First-principles data

Compound, Space group, System, Theory, Result
Na2BiInS4, P2/m, -, r²SCAN, m_h* (∥ b) 0.65 m_0; m_h* normal to the bc plane 0.80 m_0; hole eff. mass (c direction) 4.3 m_0
SiSn, P-3m1, +1% uniaxial strain along [11-20], CHGNet 0.3.0 (machine-learned potential), mean atomic volume 27.7 Å³/atom
AgV2O6H, C2/c, -, r²SCAN, calculated band gap 1.97 eV
VNi5Pt6, Cmmm, -, r2SCAN+SOC, orbital moment per V atom (M ∥ c) -0.006 Bohr magnetons
Ti2IrN, R-3m, -, r²SCAN, PDOS(E_F) of titanium 3d orbitals per eV per atom of Ti 0.86; PDOS(E_F) of iridium 5d orbitals per eV per atom of Ir 0.68; PDOS(E_F) of nitrogen 2p orbitals per eV per atom of N 0.076
SiAt4O12, P-1, -, r²SCAN, mean atomic volume 14.1 Å³/atom
Sc4PbAsTe2, P2/m, -, OFR2, heat of formation -1.14 eV/atom
AgTaO3, R3c, -, optB86b-vdW, calculated direct band gap 1.97 eV